First-principles data

Within r2SCAN+rVV10, Y5BiTe4 (space group I4/mmm) is found to have a (ρλ)_max (worst transport axis) of 18.8 ×10⁻¹⁶ Ω m². cubic ZnS (110) deposited on Ta2O5 (100) was studied in r2SCAN+rVV10, where its interfacial work of separation equals 0.44 J/m2, its shortest interfacial contact distance equals 2.03 Å and its interface dipole (ID) equals 0.22 eV. Rh (111) in contact with WO3 (001) was studied in r2SCAN+rVV10 with HSE06 band edges, where its n-type Schottky barrier height equals 0.353 eV. Cu4HfTe4 (space group I-42m) was studied in r2SCAN+rVV10, where its mean atomic volume equals 24.2 Å³ per atom. NaLiCeF6 (space group P-31c) was studied in r²SCAN, where its energy above the hull (EAH) equals 62 meV atom⁻¹, its E_coh per atom equals 4.88 eV atom⁻¹ and its ρ equals 3.78 g cm⁻³. An O self-interstitial in strontium titanium oxide (space group Imma) (Δμ at the growth limit of lowest defect ΔH_f) was studied in r2SCAN with HSE06 band edges (remark: further charges may be stable; By its imaginary polar vibration the perfect crystal would distort at 0 K, and these numbers are for the undistorted form), where its defect formation energy of the 0 charge state for E_F at the valence band edge equals 2.83 eV, its defect formation energy of the -1 charge state for E_F at the valence band edge equals 5.27 eV and its defect formation energy of the -2 charge state for E_F at the valence band edge equals 7.07 eV. PbNiCo3O8 (space group C2/m) was studied in r2SCAN+U, where its logarithmic derivative of the magnetic moment with respect to volume equals 0.47 and its B equals 123 GPa. The (001) surface of Sr3Al2N4 (space group Pnna) (ending in 2 Sr over Sr) was studied in r²SCAN, where its energy separation of unfilled surface states below the conduction-band bottom equals 1.17 eV and its average surface stress (f_xx + f_yy)/2 (positive in tension) equals 0.8 N/m. Within r²SCAN, W2Fe6C (space group Pmmm) is found to have a self-consistent anisotropy field B_a at the r2SCAN level of 6.4 T, a self-consistent r2SCAN magnetic hardness parameter of 1.44, a (BH)max upper limit (r2SCAN, self-consistent) of 471 kJ/m³ and a magnetization μ_0M (r2SCAN) of 1.54 T. ordered Ta0.5Nb0.5PtPd4 (space group C2/m) (uniaxial strain ∥ [100]: +4.5%, transverse dimensions constant) was studied in r²SCAN, where its DOS within ~0.4 eV of E_F equals 0.598 states/eV per atom, its energy difference ΔE with respect to the unstrained lattice equals 25.80 meV atom⁻¹ and its applied uniaxial stress (σ > 0 for tension) equals 11.40 GPa. Within r²SCAN, niobium monoarsenide (10-11) (space group P-6m2) (outermost layer Nb, subsurface As) is found to have an E_vac − E_F of 3.66 eV. Na2AlH5 (space group P4/mmm) was studied in HSE06, where its calculated minimum vertical band gap equals 3.260 eV and its hole conductivity effective mass (directional harmonic mean) equals 0.903 mₑ. LaCeTaN4 (space group Cmcm) was studied in r²SCAN, where its m_e* equals 0.37 mₑ. ScTi(BO3)2 (space group P-1) was studied in HSE06, where its calculated energy band gap equals 2.96 eV. Within r²SCAN, In7Te (space group Fm-3m) is found to have an avg. Bader vol. (In) of 27.0 Å³ and an avg. Bader vol. (Te) of 34.6 Å³. Electrons as charge carriers in Mg2(PO4)Cl (space group Pna21) was studied in r2SCAN + spin-orbit coupling, where its Seebeck coefficient (1e+18 cm⁻³ doping, 600 K) equals -475 μV K⁻¹, its Seebeck coefficient (1e+19 cm⁻³ doping, 600 K) equals -280 μV K⁻¹ and its Seebeck coefficient (1e+20 cm⁻³ doping, 600 K) equals -112 μV K⁻¹. Within r²SCAN, ordered Ba0.5Sr0.5Pt2Sn (space group P-6m2) is found to have a barium 5p occupation number per atom of 6.0, an occupied Ba 5p band center relative to the Fermi level of -13.63 eV, a platinum 5d occupation number per atom of 9.2, an occupied Pt 5d band center relative to the Fermi level of -3.08 eV, a tin 5s occupation number per atom of 1.5 and an occupied Sn 5s band center relative to the Fermi level of -8.16 eV. Within PET-OMat-S (machine-learned potential), TlCdSbCl6 (space group P312) is found to have a K_0 of 15 GPa. NbOF (21-30) (space group P63mc) was studied in r2SCAN+rVV10, where its surface ionization potential equals 4.28 eV. NiTi4S8 (100) (space group C2/m) (outermost layer S, subsurface S and NiTi2) was studied in r²SCAN, where its E_vac − E_F equals 5.31 eV. Within r²SCAN, Ti on Hf's site in amorphous La2Hf2O7 (mean over sites, Fermi level at the valence band's top, against ω-Ti and hcp Hf) (remark: the same calculation in HSE06 failed its lab check; a learned potential made the glass) is found to have a formation energy in charge state +1 of 0.99 eV, a formation energy in charge state 0 of 1.07 eV, a formation energy in charge state -1 of 4.50 eV and a formation energy in charge state -2 of 8.66 eV. I-copper tungsten selenide (600 K) was studied in r2SCAN+rVV10, where its a-axis lattice thermal conductivity of a single 100 nm grain equals 2.2 W/(m·K), its lattice thermal conductivity κ_L of an individual 100 nm crystallite along the b axis equals 2.2 W/(m·K) and its lattice thermal conductivity along the c axis within a single 100 nm grain equals 0.41 W/(m·K). Within r2SCAN+rVV10 with HSE06 band edges, a vacant Ca site in Sr2CaP2 (space group Ibam) (remark: further charges may be stable) is found to have a transition level (4+/3+) above E_v of 0.01 eV, a transition level (4+/3+) below E_c of 1.95 eV, a triple donor level (3+/2+) above E_v of 0.12 eV, a triple donor level (3+/2+) below E_c of 1.84 eV, a transition level (2+/0) above E_v of 0.37 eV and a transition level (2+/0) below E_c of 1.59 eV. Within r2SCAN+U+rVV10, RbMgVI6 (space group C2) is found to have a magnetic moment of 0.22 Bohr magnetons per atom. Within SOGGA, In4N3As (space group P3m1) (-3.6% uniaxial strain parallel to [0001]) is found to have a wavenumber of the lowest-lying optical phonon at the Brillouin zone centre (negative if imaginary) of 27.14 1/cm. Within r2SCAN+rVV10, Au (100) deposited on Y2SiO5 (10-1) (remark: this method failed a lab check: work of separation) is found to have an interfacial work of separation of 0.734 J/m2. Within r2SCAN+U, TiWO4 (space group P2/m) is found to have a one-dimensional rms displacement of Ti atoms at 298 K of 0.079 Å, a one-dimensional rms displacement of W atoms at 298 K of 0.058 Å and a one-dimensional rms displacement of O atoms at 298 K of 0.074 Å. Within PBEsol+D3(BJ), O replacing N (site 1 of 2) in Ba2CN2BrI (space group Cm) (site fraction 1/8) (remark: doubtful: the moment doesn't fit the electron count, so bands are partly filled on this k-mesh) is found to have a total spin magnetic moment of the cell of 0.780 μB and a maximum local spin moment of 0.026 μB. LiMnCl3 (space group R-3) was studied in r2SCAN+U, where its energy above the hull (EAH) equals 13 meV atom⁻¹ and its ρ equals 2.70 g cm⁻³. Within PBEsol, CaPdCuGa2 (space group I-4m2) (at 7.5 GPa) is found to have a DOS within ~0.2 eV of E_F of 0.485 states/eV per atom. The (101) surface of CoPt4 (space group I4/mmm) (ending in Co over Pt) was studied in r²SCAN, where its E_vac − E_F equals 4.79 eV. SrNbPSe2 (space group P4/mmm) was studied in WC (remark: doubtful: it includes the strain energy of another functional's geometry), where its formation energy equals -0.87 eV atom⁻¹.